DFT results

Compound	Space group	Case	Method	Remark	Result
Ba3AgBi4O12	Im-3	-	r2SCAN meta-GGA	-	spectral width of the transparent region above the lowest plasmon frequency 0.66 eV; hyperbolic bandwidth 0.00 eV; C* value in CIELAB colour space 23; lightness L* 29; a* (redness/greenness) -9; b* value -21
ordered In0.4Al0.6As0.6P0.4	R3m	-0.5% isotropic strain within the (0001) plane	DFT (PBEsol)	-	min. optical phonon freq. at Γ (imag. as negative) 40.39 cm^-1; mean clamped-ion dielectric constant 10.16; orientationally averaged refractive index in the long-wavelength limit 3.188
Y6Zn4GaSn	C2/m	-	DFT (PBEsol)	-	bulk modulus K 69 GPa
YNbO4 (yttrium niobate)	P2/c	-2.4% uniaxial strain parallel to [100]	r2SCAN meta-GGA	-	strain energy Es 5.475 meV atom⁻¹; axial stress under uniaxial loading (tensile positive) -5.913 GPa
CsFeI3	C2/c	-	r²SCAN+U+rVV10	-	mean local plus induced spin moment per Fe atom 4 μB
beta-lithium orthotantalate	C2/c	Cl_O, at (0.06, 0.14, 0.62), Wyckoff 8f	r²SCAN with HSE06 band edges	further charges may be stable	zero-phonon line energy E_ZPL for capture of a hole by the defect with charge 0 4.49 eV; relaxation energy for hole capture in charge state 0 1.36 eV; average phonon energy for hole capture in charge state 0 67 meV; Huang–Rhys factor (lower bound) for hole capture in the 0 charge state 20.2; classical barrier height Eb for nonradiative h⁺ capture at q = 0 1.80 eV; emission peak energy for radiative hole capture in charge state 0 3.13 eV
ZnVAsO6	P-31c	-	r2SCAN meta-GGA	-	me* (DOS) 1.5 m₀; effective DOS Nc (T = 300 K) 4.8e+19 cm^-3; ΔE to next CB 0.00 eV; valence-band hole effective mass 2.2 m₀; valence band DOS mass 9.9 m₀; hole effective density of states (Nv) at 300 K 7.8e+20 cm^-3
AgSn2SbTe4	P2/m	-	r²SCAN+rVV10	-	spectral width of the hyperbolic regime 0.00 eV; mean imaginary part of the interband dielectric function from 800 to 2500 nm 67
Sc4MgRh	F-43m	-	r2SCAN meta-GGA	-	Js 0.068 T; spin polarization at EF 22 %
Sr2Pt4ZnAl3	P-4m2	-	r2SCAN meta-GGA	-	ρλ figure of merit along the worst transport axis 28.4 ×10⁻¹⁶ Ω m²
ZnBe4Se5	R3m	-	r2SCAN meta-GGA	-	computed minimum direct band gap 2.92 eV
ordered AlSb0.5As0.5	I-42d	C_Sb, under the most favorable growth conditions for the defect	r²SCAN+rVV10 with HSE06 band edges	-	E_form (EF at midgap) 1.54 eV
Mn2Rh3Ge	P-3m1	external pressure of 6 GPa	HSE06 hybrid DFT	-	bulk modulus K 216 GPa
Bi5CuS8	F-43m	-	r²SCAN+rVV10 shifted to the HSE06 gap	-	optical absorption coefficient for vertical transitions at a wavelength of 589 nm 7.2 per μm; maximum theoretical PV efficiency for a 0.5-micrometer-thick absorber (direct absorption only) 21.2 %
Y4Pa3As7	I4/mmm	-	r2SCAN meta-GGA	the magnetic order is undecided	maximum on-site magnetic moment 0.47 μB; Js 0.05 T; absolute DOS spin polarization at EF 3 %; energy change from FM to the most stable non-FM ordering 1 meV per magnetic atom
HfMoAg	P4/nmm	-	r2SCAN meta-GGA	-	ε′(633 nm) 12; Im(ε) at 633 nm 27
PbS2 (lead(IV) sulfide)	Pnnm	-	HSE06 hybrid DFT	-	computed energy gap 1.19 eV
SrZnIn	C2/m	-	r2SCAN meta-GGA	-	ε′(633 nm) -4.9; Im(ε) at 633 nm 25
CaY2Si2	P4/mbm	-	r2SCAN meta-GGA	-	mean imaginary part of the interband dielectric function from 800 to 2500 nm 16
AgGaAl14	Amm2	-	r2SCAN meta-GGA	-	interband imaginary permittivity ε″ at 3 eV 6.7; interband imaginary permittivity ε″ at 5 eV 1.5
LiPrO2	P21/c	Li_i, under the most favorable growth conditions for the defect	r²SCAN with HSE06 band edges	further charges may be stable	formation energy at the VBM for charge state +1 -3.23 eV
FeNi3Pt	P-1	-	r2SCAN meta-GGA	-	magnitude of ms(Fe) with SOC 3.14 μB; magnitude of ms(Ni) with SOC 0.80 μB; magnitude of ms(Pt) with SOC 0.37 μB; net spin magnetisation including spin-orbit coupling 5.58 μB per formula unit
K8Sb2Po	Immm	-	r²SCAN+rVV10	-	E_form -0.69 eV per atom
Rh0.5Hf0.5Sn	P213	chemically disordered alloy	r2SCAN meta-GGA	The cell didn't keep the structure that is given, since its atoms moved up to 1.2 Å from their sites and it was strained by 5%, so its values are those of a distorted form	V/N 20.6 A^3/atom